DFT results

Pb(001) on BaO(001) (rock salt structure) by r2SCAN+rVV10 with HSE06 band edges => Φ_Bn 1.46 eV